Computed values

TiTaC2 in P4/mmm was studied in PET-OMAD-S (machine-learned potential), where its unit cell volume (Z = 1) equals 41.75 Å³ and its volume per atom equals 10.44 Å³. Within SCAN, CsNbO3 in P4mm is found to have a conventional cell volume of 88.94 Å³ and a number of atoms in the cell of 5. Within r2SCAN, InBi in P4/nmm (remark: doubtful: it relaxed to a cell whose proportions differ from the given one's by over 8%) is found to have a unit cell volume of 126.6 Å³ and a number of formula units Z of 2. Within HSE06, the Zr-Rh-Cu compound Zr₄RhCu in Cmmm is found to have a volume of the unit cell of 231.0 Å³ and a number of atoms in the cell of 12. Li2CuVS4 in P-42m was studied in LAK, where its unit cell volume (8 atoms) equals 189.9 Å³. Within PET-OMat-S (machine-learned potential), 21R-SiC is found to have a unit-cell volume (hexagonal axes) of 440.4 Å³ and a number of atoms in the cell of 42. Sr₂TiSnO₆ (strontium titanium tin oxide) in I4/m was studied in PET-MAD-S 1.6 (machine-learned potential), where its unit cell volume equals 252.0 Å³ and its number of formula units Z equals 2. K₃RbGe₂As₄ in Cm was studied in vdW-DF2, where its cell volume V equals 687.1 Å³, its number of atoms in the cell equals 20 and its volume per atom equals 34.36 Å³. α-LiGaO₂ was studied in PBEsol, where its unit cell volume (hexagonal axes, 12 atoms) equals 106.3 Å³. Within PBE, La2CoFeO6 in Fm-3m is found to have a unit-cell volume (40 atoms) of 463.3 Å³. Within PBE, rutile GeO₂ is found to have a unit cell volume (6 atoms) of 58.52 Å³ and a volume per atom of 9.754 Å³. Ac₂AgPO₂ in P6₃/mmc was studied in r2SCAN, where its conventional cell volume equals 250.0 Å³, its number of atoms in the cell equals 12 and its volume per atom equals 20.83 Å³. In₂ZrCl₆ (indium zirconium chloride) in P3̄m1 was studied in LDA, where its unit cell volume equals 222.2 Å³ and its number of formula units Z equals 1. Sn₂PbO₆ (tin lead oxide) in Cm was studied in N12, where its unit cell volume (18 atoms) equals 241.3 Å³ and its volume per atom equals 13.41 Å³. Within PET-OMat-S (machine-learned potential), ordered AgTe₀.₂₅S₁.₇₅ in P1 is found to have a unit cell volume of 289.0 Å³ and a number of atoms in the cell of 12. Within r2SCAN, ordered CdS₀.₂Se₀.₈ in I4̄ is found to have a volume of the conventional unit cell (20 atoms) of 562.2 Å³.